MgSe (P63mc) was studied in PET-OMat-S (machine-learned potential), where its volume of the unit cell equals 539.6 Å³ and its number of atoms in the cell equals 20.

Within r2SCAN meta-GGA, trigonal CaAs<sub>2</sub>O<sub>6</sub> (P-31m) is found to have a conventional cell volume of 103.7 Å³ and a number of atoms in the cell of 9.

AgSeO4 (P-1, #2) was studied in OFR2, where its unit-cell volume (12 atoms) equals 180.2 Å³.

Within r2SCAN meta-GGA, WTi2Al3 (Amm2) is found to have a volume of the conventional unit cell of 187.6 Å³ and a number of formula units Z of 2.

orthorhombic Ag<sub>3</sub>CuRu<sub>2</sub> (Amm2) was studied in DFT (PBEsol), where its unit-cell volume equals 177.1 Å³ and its number of atoms in the cell equals 12.

orthorhombic HfRhSi (Pnma) was studied in vdW-DF-cx, where its cell volume V equals 185.9 Å³ and its number of formula units Z equals 4.

cubic Sc<sub>3</sub>Au (Pm-3n) was studied in DFT (PBEsol), where its conventional cell volume (8 atoms) equals 161.6 Å³.

cubic Pd<sub>3</sub>In (Pm-3m) was studied in SCAN+rVV10, where its cell volume V (4 atoms) equals 62.81 Å³.

Within r2SCAN meta-GGA, KSbF6 (P42/mcm) is found to have a unit-cell volume of 265.8 Å³ and a number of atoms in the cell of 16.

Within OFR2, cubic LuWF<sub>6</sub> (Fm-3m) is found to have a unit cell volume (32 atoms) of 575.6 Å³.

Within rev-vdW-DF2, SbAsS3 (Cmc21) is found to have a volume of the unit cell (Z = 4) of 480.0 Å³.

rhombohedral AgPS<sub>2</sub> (R-3) was studied in DFT (PBEsol), where its unit cell volume (hexagonal axes, 72 atoms) equals 1431 Å³ and its volume per atom equals 19.87 Å³.

KBO2 (R-3c) was studied in DFT (PBE), where its volume of the conventional unit cell (hexagonal axes, Z = 18) equals 1079 Å³ and its volume per atom equals 14.99 Å³.

Within r2SCAN+rVV10, cubic Rb<sub>2</sub>SeBr<sub>6</sub> (Fm-3m) is found to have a cell volume (Z = 4) of 1147 Å³.

rhombohedral KSiB<sub>6</sub>P (R3m) was studied in r2SCAN+rVV10, where its cell volume (hexagonal axes) equals 345.3 Å³ and its number of formula units Z equals 3.

orthorhombic Al<sub>5</sub>As<sub>3</sub>Se<sub>3</sub> (Pmm2) was studied in DFT-LDA, where its unit cell volume (Z = 1) equals 255.2 Å³.

Within DFT (PBEsol), Cs3PO4 (Imm2) is found to have a volume of the unit cell (16 atoms) of 348.6 Å³.

monoclinic HfTi<sub>2</sub>VO<sub>8</sub> (Pm) was studied in r2SCAN meta-GGA, where its volume of the conventional unit cell equals 129.8 Å³, its number of formula units Z equals 1 and its volume per atom equals 10.82 Å³.

Within PBEsol+D3(BJ), rhombohedral aluminum monotelluride (R3m) is found to have a conventional cell volume (hexagonal axes) of 345.4 Å³ and a number of formula units Z of 6.

Within r2SCAN meta-GGA, BaIn2ZrSe6 (R-3m) is found to have a conventional cell volume (hexagonal axes) of 852.6 Å³ and a number of formula units Z of 3.

Within r2SCAN-L, orthorhombic ordered Mg<sub>0.5</sub>Hg<sub>0.5</sub>Te (Pmn2<sub>1</sub>) is found to have a volume of the unit cell (8 atoms) of 257.8 Å³.

Within r2SCAN+rVV10, trigonal Rb<sub>2</sub>LiRhBr<sub>6</sub> (P-3m1) is found to have a unit cell volume of 288.2 Å³, a number of formula units Z of 1 and a volume per atom of 28.82 Å³.

Within r2SCAN meta-GGA, rock-salt NbC (Fm-3m) is found to have a unit cell volume of 89.83 Å³ and a number of atoms in the cell of 8.

Within SevenNet-l3i5 (machine-learned potential), InAlGa2O6 (R3, rhombohedral) is found to have a unit cell volume (hexagonal axes, 30 atoms) of 314.2 Å³.

monoclinic thorium selenite (C2/c) was studied in r2SCAN meta-GGA, where its cell volume equals 582.8 Å³ and its number of formula units Z equals 4.

Within r2SCAN+D3(BJ)-ATM, V6AlSn (P-3) is found to have a unit cell volume (Z = 3) of 341.9 Å³.

Au5In (R32) was studied in r2SCAN+SOC, where its conventional cell volume (hexagonal axes) equals 322.5 Å³, its number of formula units Z equals 3 and its volume per atom equals 17.92 Å³.

WCoNi2Al4 (P4/mmm) was studied in r2SCAN meta-GGA, where its unit cell volume equals 101.7 Å³ and its number of formula units Z equals 1.

Within r2SCAN+rVV10, SbPoCl (P63mc) is found to have a volume of the conventional unit cell (Z = 2) of 190.7 Å³.

Within DFT-LDA, Mg2CdZnTe4 (P-4m2) is found to have a volume of the unit cell of 249.0 Å³, a number of atoms in the cell of 8 and a volume per atom of 31.12 Å³.

rhombohedral Cd<sub>3</sub>Zn<sub>2</sub>Se<sub>2</sub>Te<sub>3</sub> (R3m) was studied in MACE-MPA-0+D3(BJ) (machine-learned potential), where its unit-cell volume (hexagonal axes) equals 898.2 Å³ and its number of formula units Z equals 3.

Within r2SCAN+D3(BJ), Hf4SnS5Se5 (P3m1) is found to have a unit cell volume (Z = 1) of 359.3 Å³.